{"compound": "Au2CuAgIn4Te8", "space_group": "Amm2", "system": "+1% biaxial strain in the (001) plane", "method": "N12", "cell volume per atom [Å^3/atom]": 33}
{"compound": "CaCo4O8", "space_group": "C2/m", "method": "r²SCAN+U", "Néel point [K]": 51, "magnetic transition temperature from mean-field theory (MFT) [K]": 106, "Weiss constant θ [K]": -57, "width of the magnon spectrum [meV]": 64, "maximum magnon velocity v_max [km/s]": 21, "minimum magnon velocity v_min [km/s]": 2.0}
{"compound": "ordered Hf0.5Ti0.5CuSn2", "space_group": "P4mm", "method": "DFT (r2SCAN)", "closest Cu–Sn contact distance [Å]": 2.61, "shortest Sn–Sn bond length [Å]": 2.91, "closest Ti–Sn contact distance [Å]": 2.98, "closest Hf–Sn contact distance [Å]": 2.99}
{"compound": "WPt8", "space_group": "I4/mmm", "method": "DFT-LDA", "calculated band gap E_g [eV]": 0.0}
{"compound": "NH4KI2", "space_group": "I4_1/amd", "method": "DFT (r2SCAN)", "E_above_hull [meV per atom]": 17, "cohesive energy per atom [eV/atom]": 2.96, "crystallographic density D_x [g/cc]": 2.78, "SOC-corrected formation energy [eV/atom]": -0.764}
{"compound": "1T-HfSe2", "method": "HSE06 + spin-orbit coupling", "σ/τ at zero doping and T = 600 K [×10¹⁸ per Ω m s]": 0.00098, "σ/τ at zero doping and T = 900 K [×10¹⁸ per Ω m s]": 0.042}
{"compound": "CuIn3", "space_group": "P2_1/m", "system": "(110)-oriented surface, 10.6 Å film", "method": "DFT (r2SCAN)", "γ_surf [J/m²]": 0.5}
{"compound": "RbAg2AsO4", "space_group": "I-42m", "method": "r²SCAN shifted to the HSE06 gap", "calculated optical absorption onset relative to E_g [eV]": 0.88, "direct absorption onset at α = 10 μm⁻¹ [eV]": 4.70, "coefficient of direct absorption for 589 nm light [per μm]": 0.00, "ideal solar cell efficiency for a 0.5 μm thick absorber with direct absorption only [%]": 3.4}